Q: What does r2SCAN give for LaY5Mo2O12 [#1]?
A: The volume of the conventional unit cell (20 atoms) is 289.8 Å³.

Q: What does PBEsol give for Pt4Ni3Ga [#139]?
A: The cell volume V is 210.8 Å³ and the number of atoms in the cell is 16.

Q: What does r2SCAN give for VMnSi4 [#65]?
A: The unit cell volume is 141.8 Å³ and the number of atoms in the cell is 12.

Q: What does r2SCAN give for Pt2PdCu3 [#123]?
A: The conventional cell volume (6 atoms) is 80.69 Å³.

Task: estimate the r2SCAN result for Pt2NiCuAl6 [Cm].
Answer: volume of the unit cell (Z = 2) 302.0 Å³ and volume per atom 15.10 Å³

Task: estimate the rigid-ion Morse (force field) result for Zr3GeO8 [Pmmm].
Answer: cell volume V (Z = 1) 144.4 Å³

Task: estimate the PBEsol result for LuScAl2O6 [I-42m].
Answer: cell volume V (20 atoms) 190.9 Å³ and volume per atom 9.546 Å³

Task: estimate the PBEsol result for Pb2HfSnO6 [#107].
Answer: conventional cell volume (20 atoms) 277.0 Å³ and volume per atom 13.85 Å³